Calculated properties

r²SCAN, against HSE06's band edges gives Sc(Ti) in monoclinic Pb3TiO5 [P21, No. 4] a defect's donor level, below the conduction-band bottom of 3.22 eV, a defect's acceptor level, above the valence-band top of 0.47 eV, a defect's deepest level, from the nearer band edge of 0.47 eV, a peak of the defect's emission of 2.25 eV and a defect's classical barrier to capture of 1.50 eV.
r²SCAN, against HSE06's band edges predicts that Hf on Nb's site in GeNb2O6 [C2/c] has a defect's donor level, below the conduction-band bottom of 1.92 eV, a defect's acceptor level, above the valence-band top of 0.81 eV, a defect's deepest level, from the nearer band edge of 0.81 eV, a peak of the defect's emission of 1.14 eV and a defect's classical barrier to capture of 0.38 eV.
r²SCAN, against HSE06's band edges gives N(O) in cassiterite (SnO2) a defect's donor level, below the conduction-band bottom of 2.76 eV, a defect's deepest level, from the nearer band edge of 0.27 eV, a defect's acceptor level, above the valence-band top of 2.57 eV, a defect's classical barrier to capture of 0.79 eV and a peak energy of the acceptor's emission of 1.67 eV.
r²SCAN, against HSE06's band edges predicts that P on S's site in Li7Ba6Cu3MgGe4Si2S24 [P1] has a defect's donor level, below the conduction-band bottom of 2.88 eV, a defect's acceptor level, above the valence-band top of 1.22 eV, a defect's deepest level, from the nearer band edge of 1.22 eV and a defect's classical barrier to capture of 2.60 eV.
r²SCAN, against HSE06's band edges predicts that Zr on V's site in MgV2O6 [C2/m] has a defect's donor level, below the conduction-band bottom of 2.53 eV, a defect's acceptor level, above the valence-band top of 1.69 eV, a defect's deepest level, from the nearer band edge of 1.69 eV, a peak of the defect's emission of 1.95 eV and a defect's classical barrier to capture of 1.23 eV.
r²SCAN, against HSE06's band edges predicts that Mg(i) in monoclinic Al2Ge2O7 [C2/c, No. 15] has a defect's donor level, below the conduction-band bottom of 1.44 eV and a defect's deepest level, from the nearer band edge of 1.44 eV.
r²SCAN, against HSE06's band edges predicts that Ti on Zr's site in Zr3O3N2 [Cmcm] has a defect's donor level, below the conduction-band bottom of 3.25 eV, a defect's acceptor level, above the valence-band top of 3.51 eV and a defect's deepest level, from the nearer band edge of 0.83 eV.
r²SCAN, against HSE06's band edges gives As(W) in monoclinic Sr7W4O19 [C2/m, No. 12] a defect's donor level, below the conduction-band bottom of 2.92 eV, a defect's acceptor level, above the valence-band top of 1.38 eV and a defect's deepest level, from the nearer band edge of 1.38 eV.